ordered Al0.5Ga0.5P (P-4m2); HSE06+D3(BJ) (remark: doubtful: it includes the strain energy of another functional's geometry); energy of mixing from AlP and GaP in the F-43m structure: 2.913 meV/atom